DFT results

Hf$_4$FeNi (space group No. 97) was studied in r2SCAN, where its formation energy per atom equals -0.16 eV/atom. Within r2SCAN, Ba$_2$AuGe$_3$ (space group No. 69) is found to have a formation energy per atom of -0.73 eV/atom. AgMg$_2$InSe$_4$ (space group No. 8) was studied in HSE06, where its formation energy per atom equals -0.96 eV/atom. BaSr$_3$Ca$_2$S$_6$ (space group No. 8) was studied in HSE06, where its formation energy per atom equals -2.30 eV/atom. Within r2SCAN, ordered LaGa$_{0.5}$Al$_{2.5}$ (space group No. 38) is found to have a formation energy per atom of -0.51 eV/atom. Ca$_2$Ir$_4$ZnSi$_3$ (space group No. 115) was studied in TM, where its formation energy per atom equals -0.75 eV/atom. K$_2$NaI$_3$ (space group No. 71) was studied in r2SCAN+rVV10, where its formation energy per atom equals -1.60 eV/atom. RhNi$_6$Ag (space group No. 123) was studied in PBEsol, where its formation energy per atom equals 0.12 eV/atom.